{"compound": "tetragonal SbCl4F", "space_group": "I-4", "method": "r2SCAN+rVV10 with independent particles and HSE06's gap, at 589 nm", "Δn at 589 nm (for hν < direct Eg)": 0.129, "n at 589 nm (for ħω < direct Eg)": 1.82}
{"compound": "RbCu2TaS4", "space_group": "Pma2", "method": "r2SCAN with independent particles and HSE06's gap, at 589 nm", "Δn at 589 nm (for hν < direct Eg)": 0.270, "n at 589 nm (for ħω < direct Eg)": 2.30}
{"compound": "monoclinic GaAl2AsS3", "space_group": "Cm", "method": "r2SCAN+rVV10 with independent particles and HSE06's gap, at 589 nm", "Δn at 589 nm (for hν < direct Eg)": 0.064, "n at 589 nm (for ħω < direct Eg)": 2.54}
{"compound": "hexagonal diboron trisulfide", "space_group": "P-6c2", "method": "r2SCAN+rVV10 with independent particles and HSE06's gap, at 589 nm", "Δn at 589 nm (for hν < direct Eg)": 0.751, "n at 589 nm (for ħω < direct Eg)": 2.31}
{"compound": "Ca2CuPBr2", "space_group": "P63/mmc", "method": "r2SCAN+rVV10 with independent particles and HSE06's gap, at 589 nm", "Δn at 589 nm (for hν < direct Eg)": 0.447, "n at 589 nm (for ħω < direct Eg)": 2.58}
{"compound": "orthorhombic AlSnO(BO3)", "space_group": "Pnma", "method": "r2SCAN with independent particles and HSE06's gap, at 589 nm", "Δn at 589 nm (for hν < direct Eg)": 0.215, "n at 589 nm (for ħω < direct Eg)": 2.06}
{"compound": "tetragonal Rb2ZnO2", "space_group": "I4/mmm", "method": "r2SCAN+rVV10 with independent particles and HSE06's gap, at 589 nm", "Δn at 589 nm (for hν < direct Eg)": 0.204, "n at 589 nm (for ħω < direct Eg)": 1.74}
{"compound": "triclinic Hg2W2O7", "space_group": "P-1", "method": "r2SCAN with independent particles and HSE06's gap, at 589 nm", "Δn at 589 nm (for hν < direct Eg)": 0.314, "n at 589 nm (for ħω < direct Eg)": 2.30}